Computed values

compound	space group	theory	magnetic moment [μB per formula unit]
Cu2TiO3	P4/mmm	HSE06	0.00